* Sc4PSe3 (I4/mmm): r2SCAN unit cell volume 319.7 Å³, number of formula units Z 2